We ran rev-vdW-DF2 on rhombohedral ordered Sn₂Ge₁.₅Si₀.₅Pb (R3m) (remark: doubtful: the cell and its end members may not have kept one structure) and found that its energy of mixing from Sn4Ge3Si3 and Sn4Ge3Pb3 in the R3m structure is 52.61 meV/atom.